First-principles data

According to HSE06+SOC, Sb₂Te₃ (space group P3̄m1) has a undoped Seebeck coefficient (a, 300 K) of -85 μV/K, a undoped Seebeck coefficient (a, 600 K) of -58 μV/K, a undoped Seebeck coefficient (a, 900 K) of -43 μV/K, a undoped Seebeck coefficient (c, 300 K) of 356 μV/K, a undoped Seebeck coefficient (c, 600 K) of 297 μV/K and a undoped Seebeck coefficient (c, 900 K) of 224 μV/K.

At the HSE06+SOC level, Cd2Ge2As3P (space group C2) shows a undoped Seebeck coefficient (600 K) of -470 μV/K and a undoped Seebeck coefficient (900 K) of -321 μV/K.

According to HSE06+SOC, Sr2AuAs (space group Fm-3m) has a undoped Seebeck coefficient (600 K) of -97 μV/K and a undoped Seebeck coefficient (900 K) of -62 μV/K.

At the HSE06+SOC level, CaGe₂Pt (space group Immm) shows a undoped Seebeck coefficient (a, 300 K) of 0 μV/K, a undoped Seebeck coefficient (a, 600 K) of 0 μV/K, a undoped Seebeck coefficient (a, 900 K) of 0 μV/K, a undoped Seebeck coefficient (b, 300 K) of -7 μV/K, a undoped Seebeck coefficient (b, 600 K) of -13 μV/K and a undoped Seebeck coefficient (b, 900 K) of -15 μV/K.